Simulation summary

BaAgP (P63/mmc); r2SCAN; volume of the unit cell (6 atoms) 158.3 Å³
CuAu5 (No. 189); r2SCAN; cell volume V 100.2 Å³; number of formula units Z 1; volume per atom 16.69 Å³
TeAsCl (P3m1); PET-MAD-S 1.6+D3(BJ) (machine-learned potential); unit cell volume 80.20 Å³; number of formula units Z 1; volume per atom 26.73 Å³
Ni4TiSi3 (Cmm2); r2SCAN; volume of the conventional unit cell (16 atoms) 187.0 Å³
LiZrSiAs (No. 129); MACE-MPA-0 (machine-learned potential); cell volume V (8 atoms) 134.1 Å³; volume per atom 16.77 Å³
CdHfO3 (cadmium hafnate) (No. 148); HSE06; unit-cell volume (hexagonal axes) 395.4 Å³; number of formula units Z 6
B1 cesium chloride; PBE; volume of the unit cell (8 atoms) 352.9 Å³; volume per atom 44.11 Å³
SnLaSbO6 (No. 162); SevenNet-0 (machine-learned potential); unit cell volume 269.0 Å³; number of atoms in the cell 18; volume per atom 14.95 Å³